1. Ni2FeTaO6 (space group R3): GGA-PBEsol (remark: other calculations of this phase find no net moment) total magnetic moment per formula unit 5.0 μB
2. Pr-Co-In compound PrCo2In (space group #51): GGA-PBEsol (remark: 4f moments left out; the magnetic order is undecided) total spin moment 2.2 μB per formula unit